Formula; Symmetry; Case; experimental value; Method; Calculated bandgap [eV]
MgPb3Sn2Te6; C2/m, monoclinic; at 2 GPa; -; HSE06; 0.76
MgFe2Ir4Al; I41/amd; -; -; r2SCAN; 0.00
(11-20) PtPd2Au surface; C2/m, monoclinic; 8.3 Å film; -; MGGAC; 0.00
PbAu2F8; P-1; -; -; r2SCAN+rVV10; 1.94
YAu2Si2; I4/mmm, tetragonal; +6.75% shear strain between [110] and [001]; -; PBEsol; 0.00
ZrIr4Zn2Sn; P4/mmm, tetragonal; -; -; HSE06; 0.00
Sc(C2H3O2)(OCN)F; P1, triclinic; -; -; HSE06; 5.65
ScInTe3; Cmc21; -; -; HSE06; 1.16
Sr4RuO6; R-3c, rhombohedral; -; -; HSE06; 1.94
SrCaCl4; Cmmm, orthorhombic; -; -; evGW@r2SCAN; 9.48
scandium(III) bromide (ScBr3); R-3, rhombohedral; -; optical gap = 3.5 eV (p to d band edge, approximate, optical absorption); GW (G0W0 from HSE06); 5.74
Ge2NbO6; P21/c, monoclinic; -; -; r2SCAN; 0.73
EuZn2P2; P-3m1, trigonal; -; -; HSE06; 0.55
Y3ScGeBiTe2; Pm; -; -; MS-PBEl; 0.00
CsBi3Se5; Pnma, orthorhombic; -; -; HSE06+D3; 1.49
CdCl2·H2O; Cmcm; -; -; HSE06; 4.51
HgZn3S4; Pmn21, orthorhombic; -; -; r2SCAN; 1.75
Li2BeI4; I-42m, tetragonal; -; -; HSE06; 5.30
Cs2AgAs; Cmcm, orthorhombic; -; -; HSE06; 1.66
3C-carborundum; -; -; band gap = 2.4 eV (3C, zincblende, 298 K); GW (G0W0 from r2SCAN); 2.57
AlTaNi2; P4/mmm, tetragonal; -; AlTaNi2 (Heusler, Fm-3m): band gap = 0 eV (a metal, no gap); LDA (VWN); 0.00
In3Al5O12; Ia-3d, cubic; -; -; HSE06+D3; 4.46
Ba2Nb5O9; P4/mmm, tetragonal; +2.25% biaxial strain in the (100) plane, other dimensions held; -; HSE06; 0.00
zinc-blende mercury(II) telluride; -; -; band gap = 0.0 eV (300 K); HSE06; 0.00
Ti3Mn2Fe; P4/mmm, tetragonal; +3% biaxial strain in the (001) plane, other dimensions held; -; LDA; 0.00
MnTcO4Br; C2/m, monoclinic; -; -; HSE06; 2.12
TlCdNpCl6; P-31c, trigonal; -; -; HSE06; 3.35
CaFeF5; P21/c; -; -; HSE06; 5.10
V4ZnC2Sb; P-6m2; -; -; LDA; 0.00
Na3NbO8; I-42m, tetragonal; -; -; HSE06; 4.64
Sc2CoZn; P4/mmm, tetragonal; -; -; r2SCAN; 0.00
Zr4Fe5Al; P4/mmm, tetragonal; -; -; r2SCAN; 0.00